| Crystal | Space group | Case | Theory | Theoretical surface bandgap Eg [eV] |
|---|---|---|---|---|
| NbVO5 (001) surface | P4/nmm | O-terminated, with Nb and 4 O beneath | r2SCAN | 2.10 |
| K2MnF6 (111) surface | Fm-3m | K-terminated, with 3 F beneath | r2SCAN+U | 4.13 |
| SrW2O6 (001) surface | C2/m | terminated by half a layer of Sr, with 3 O beneath | r2SCAN+U | 1.77 |
| Ba3CaBi2O9 (01-12) surface | P-3m1 | terminated by half a layer of O, with BaBi beneath | r2SCAN | 0.54 |
| MnSc2O4 (100) surface | Fd-3m | terminated by half a layer of Mn, with 2 O beneath | r2SCAN+U | 2.43 |
| Mg2VO3 (10-12) surface | P-3m1 | Mg2VO3-terminated, with Mg2VO3 beneath | r2SCAN+U | 1.01 |
| AgCoF5 (001) surface | C2/c | terminated by half a layer of F, with F and F beneath | r2SCAN+U | 0.88 |
| LaNiB3O7 (001) surface | Cmme | terminated by half a layer of B, with 2 B and 5 O beneath | r2SCAN+U | 2.63 |